DFT results

YPSe2S2 (P-1), at 300 K by r2SCAN+rVV10 → median phonon mean free path for heat conduction 32 nm, thermal-conductivity-weighted median phonon group velocity 1.9 km/s, median lifetime of heat-carrying phonons 16 ps